Simulation summary

With r2SCAN meta-GGA, we obtain for AuCaSi (space group #12) a mean Bader basin volume (Ca) of 13.3 Å³, a mean Bader basin volume (Au) of 27.4 Å³ and a mean Bader basin volume (Si) of 20.2 Å³.